{"formula": "monoclinic La2H4BrCl", "sg": "P2/m", "xc": "r2SCAN+D3(BJ)", "cell volume [Å³]": 286.8, "number of atoms in the cell": 16}
{"formula": "hexagonal WNi3", "sg": "P63/mmc", "xc": "MACE-MPA-0 (machine-learned potential)", "conventional cell volume (Z = 2) [Å³]": 95.55, "volume per atom [Å³]": 11.94}
{"formula": "triclinic La3LuS4TeSe", "sg": "P1", "xc": "GGA-PBEsol", "unit-cell volume (10 atoms) [Å³]": 315.2}
{"formula": "Hf6Ti6AlIn3", "sg": "Fmm2", "xc": "PET-OMAD-S (machine-learned potential)", "unit cell volume [Å³]": 1225, "number of atoms in the cell": 64, "volume per atom [Å³]": 19.14}
{"formula": "orthorhombic Al5N2P3", "sg": "Imm2", "xc": "GGA-PBEsol", "unit cell volume (20 atoms) [Å³]": 314.0}
{"formula": "cubic magnesium dimolybdate", "sg": "Pa-3", "xc": "r2SCAN meta-GGA", "cell volume (Z = 4) [Å³]": 712.8, "volume per atom [Å³]": 17.82}
{"formula": "hexagonal LaPtSb", "sg": "P63mc", "xc": "MACE-MPA-0 (machine-learned potential)", "cell volume [Å³]": 156.0, "number of atoms in the cell": 6, "volume per atom [Å³]": 25.99}
{"formula": "tetragonal MgCdPbHgSe4", "sg": "I-4", "xc": "r2SCAN meta-GGA", "unit cell volume [Å³]": 493.5, "number of formula units Z": 2, "volume per atom [Å³]": 30.85}